With DFT-r2SCAN, we obtain for the (0001) surface of WCo3 [P-6m2] a specific surface energy of 2.23 J m-2.
Calculations on trigonal tantalum nickel silicide TaNi15Si24(10-13) [P3m1] (without spin polarization) with DFT-r2SCAN yield a specific surface energy of 1.58 J m-2.
Calculations on trigonal Fe-Co-Pd compound Fe2Co3Pd3(11-20) [P3m1] (film thickness 5.3 Å) with EAM (force field) yield a specific surface energy of 1.85 J m-2.
With DFT-r2SCAN, we obtain for the (110) surface of TlGaCl4 [Pnma] (remark: perhaps lowered by a distortion) a specific surface energy of 0.10 J m-2.
Calculations on monoclinic Sr7Ga16CrTe16Se16(101) [P2] with DFT-r2SCAN yield a specific surface energy of 0.22 J m-2.
Calculations on the (001) surface of CaTa2Ru3 [P4/mmm] with DFT-r2SCAN yield a specific surface energy of 1.15 J m-2.
With DFT-PBEsol, we obtain for monoclinic yttrium arsenide Y6As5(10-1) [C2/m] a specific surface energy of 0.79 J m-2.
Calculations on the (110) surface of TiSnO4 [Cmmm] with r2SCAN+U yield a specific surface energy of 1.25 J m-2.
With DFT-r2SCAN, we obtain for the (10-10) surface of ZnWN2 [P63mc] (ending in ZnWN2 over ZnWN2) a specific surface energy of 2.60 J m-2.
With r2SCAN+rVV10, we obtain for the (120) surface of As4S3 [Pnma] a specific surface energy of 0.17 J m-2.
Calculations on the (111) surface of thortveitite (Sc2Si2O7) [C2/m] with DFT-r2SCAN yield a specific surface energy of 1.25 J m-2.
With DFT-r2SCAN, we obtain for the (11-20) surface plane of hexagonal Ba3O2(O2) [P6_3mc] a specific surface energy of 0.48 J m-2.
With DFT-r2SCAN, we obtain for the (231) surface of RhZn4 [I4/m] a specific surface energy of 1.23 J m-2.
Calculations on the (2-1-13) surface of AlVO3 [R-3] with DFT-r2SCAN yield a specific surface energy of 1.71 J m-2.
Calculations on the (100) surface of BiScO4 [Cmmm] with DFT-r2SCAN yield a specific surface energy of 0.71 J m-2.
Calculations on rhombohedral ordered Hf0.75Zr2.25O(11-20) [R32] with DFT-r2SCAN yield a specific surface energy of 1.95 J m-2.